B$_4$NiW$_3$ [Cm, no. 8], shear strain of +1.8% between the [100] and [010] directions / AM05 / mean density of states in a window of roughly ±0.2 eV centred on E$_F$: 0.374 states/eV per atom
a-GeSbSe (atomic ratio Ge:Sb:Se = 22:18:60) / r2SCAN (remark: a learned potential made the glass) / static dielectric constant ε$_0$: 16.299
C$_2$Er$_7$I$_{12}$N [P-1, no. 2] / r²SCAN+rVV10 / Bader volume averaged over Er sites: 15.9 Å^3 / Bader volume averaged over C sites: 15.0 Å^3 / Bader volume averaged over N sites: 13.9 Å^3 / Bader volume averaged over I sites: 47.5 Å^3
AuInSn [Ima2, no. 46] / PBEsol (remark: without LO-TO splitting) / highest optical phonon frequency at Γ: 144 cm^-1
CoGeF6 [R-3], at 300 K / r²SCAN+U / median phonon mean free path for heat conduction: 22 nm / median v$_g$ of heat-carrying phonons: 3.2 km/s / median lifetime of heat-carrying phonons: 6.9 ps
Al$_2$CoGa [Cmcm, no. 63] / r2SCAN / magnetic moment: 0.00 μB per atom
Cu$_2$GeS$_2$Se [Imm2, no. 44], temperature: 300 / HSE06 / phonon thermal conductivity along c at 300 K from Boltzmann transport calculations with the HSE06 hybrid functional: 2.96 W/m-K
Hf4MnIr3 [I4/mmm] / r2SCAN / DOS at the Fermi level: 0.46 per eV per atom
C$_{14}$H$_8$N$_2$O$_4$ [Pc, no. 7] / r²SCAN+rVV10 shifted to the HSE06 gap / refractive index along the b axis at 589 nm: 1.65 / n(589 nm) at 14° from the a axis: 2.04 / refractive index (589 nm, 25° from c): 2.15
AsNbNi [Pnma, no. 62] / r2SCAN / ħω_p,a: 2.1 eV / ω$_p$ (E ∥ b): 1.9 eV / plasma frequency ω$_p$ along c: 2.1 eV
Cu3MnSe2S2 [C2] / r2SCAN / Cu 3d PDOS per atom integrated over occupied states: 9.6 / Cu 3d-band center vs. E$_F$ (occupied states): -2.42 eV / Mn 3d PDOS per atom integrated over occupied states: 5.4 / Mn 3d-band center vs. E$_F$ (occupied states): -2.83 eV / Se 4p PDOS per atom integrated over occupied states: 4.8 / Se 4p-band center vs. E$_F$ (occupied states): -3.06 eV
CRh$_3$Y (110) surface [Pm-3m, no. 221], top layer half a layer of Rh, then YRhC / r2SCAN / surface energy σ: 2.01 J/m²
SrIn2P2 [P63/mmc], Se on P's site, in the growth that favours it most / r²SCAN+rVV10 with HSE06 band edges (remark: further charges may be stable) / formation energy at the VBM for charge state +1: 0.76 eV / formation energy at the VBM for charge state -1: 2.83 eV
CrNbTe$_4$ [P2/m, no. 10] / r²SCAN+rVV10 / E$_f$: -0.42 eV per atom
platinum diselenide [R-3m, no. 166], temperature: 300 K / r²SCAN+rVV10 / κ-weighted median phonon group velocity for transport along the most conductive direction: 2.1 km/s / median τ of heat-carrying phonons along the κ$_{max}$ direction: 33 ps
Sc2InGe2 [P4/mbm] / r2SCAN / interband ε$_2$ averaged over 800–2500 nm: 31
BaInNi$_5$P$_2$ [P4/mmm, no. 123] / r2SCAN / ω$_p$: 4.20 eV / v$_F$,rms: 4.31 ×10⁵ m/s / interconnect figure of merit ρλ: 12.6 ×10⁻¹⁶ Ω m² / minimum plasma frequency: 2.50 eV / maximum plasma frequency: 4.83 eV / product of bulk resistivity and mean free path (ρ$_{0λ}$) along the optimal axis: 9.42 ×10⁻¹⁶ Ω m²
GaLa$_2$N$_3$ [C2/c, no. 15] / r2SCAN / slope of E$_g$ versus pressure: 9.0 meV/GPa / calculated derivative of the band gap with respect to ln V: -1.16 eV / calculated change in the smallest direct energy gap per unit volumetric strain: -1.19 eV / bulk modulus B: 129 GPa
La2NiO4 [Immm] / r²SCAN+U / maximum local magnetic moment: 1.60 μB / saturation magnetic polarisation J$_s$: 0.00 T / energy of the lowest non-ferromagnetic order relative to the ferromagnetic state: -122 meV per magnetic atom; vs measured: La2NiO4 (phase not stated): ordered moment = 1.68 μB (for Ni, neutron diffraction)
S$_5$SiY$_2$ [P2$_1$/c, no. 14] / r2SCAN / Bader volume averaged over Y sites: 14.8 Å^3 / Bader volume averaged over Si sites: 5.5 Å^3 / Bader volume averaged over S sites: 26.8 Å^3
BN (0001) (P6$_3$/mmc)/BeS (111)A (F-43m) heterojunction, lattice match 2 / r²SCAN+rVV10 with HSE06 band edges / valence band discontinuity ΔE$_v$ (positive if higher in BN): -1.06 eV / conduction band discontinuity ΔE$_c$ (positive if higher in BN): 0.379 eV
AlB$_2$P$_3$ [P3m1, no. 156], -0.75% strain applied along the [0001] axis / OFR2 / strain energy: 0.831 meV atom⁻¹ / applied uniaxial stress (σ > 0 for tension): -2.299 GPa
MnRu$_3$ [Pmmn, no. 59], double counting: fixed, bands: pbesol, kelvin: 600 / PBEsol+DMFT at 600 K with a fixed double counting / magnetic-ion contribution to the states at the poorer edge of the DMFT gap (0 if there is no gap or a wide band sets it): 0.00 %
Cs2Pb3 [C2/c] / r²SCAN shifted to the HSE06 gap / direct absorption coefficient at 589 nm: 40 per μm / photovoltaic efficiency limit of a 0.5 μm film from direct optical transitions: 1.7 %
CaTe$_4$Tl$_2$U [P2/m, no. 10] / r²SCAN+rVV10 / average partial charge on thallium by Bader partitioning: 0.49 e / average partial charge on calcium by Bader partitioning: 1.46 e / average partial charge on uranium by Bader partitioning: 1.75 e / average partial charge on tellurium by Bader partitioning: -1.04 e
Al$_2$ILiS$_3$ [Cm, no. 8] / r2SCAN / wavenumber of the lowest-lying optical phonon at the Brillouin zone centre (negative if imaginary): 43.13 cm^-1 / mean high-frequency relative permittivity: 4.094 / zero-frequency electronic refractive index (directional average): 2.023
SrHg2Mg2 [I4/mmm] / MACE-MPA-0 (machine-learned potential) / E$_f$: -0.36 eV per atom
AlO$_6$SbTh [P312, no. 149] / AMSET without the carriers' screening of phonons (r²SCAN's bands fitted to HSE06's, with spin-orbit coupling) / electron mobility at 900 K (AMSET): 4 cm² V⁻¹ s⁻¹ / AMSET-calculated power factor (PF) at 900 K, maximised over electron concentration: 1.5 μW/(cm K²) / thermoelectric power from AMSET for 10¹⁹ electrons/cm³ at 900 K: -339 μV K⁻¹ / peak n-type ZT at 900 K with an assumed lattice thermal conductivity: 0.12 / AMSET electron mobility along the second-best axis at 900 K: 4 cm² V⁻¹ s⁻¹ / intrinsic electron–polar-phonon scattering rate at 900 K: 602.6 per ps
Tl2PbNp3O12 [R-3m] / r2SCAN / total spin magnetic moment with spin-orbit coupling: 0.89 μB per formula unit
Ge$_2$Nd$_2$Zn$_{15}$ [R-3m, no. 166] / r2SCAN / reflectance dip wavelength: 610 nm / R$_{min}$ at the reflectivity dip: 60 %
Fm-3m NiSi2(111) on P21/c Ba3As14(010) / r²SCAN+rVV10 (remark: this method failed a lab check: work of separation) / work of separation W$_{sep}$: 0.84 J/m²
LaSb (100) (Fm-3m)/Nb$_2$Se$_3$ (10-1) (P2$_1$/m) / r²SCAN+rVV10 / work of separation W$_{sep}$: 0.66 J/m² / shortest nearest-neighbour distance across the interface: 3.08 Å / contact potential difference V$_{CPD}$: -1.04 eV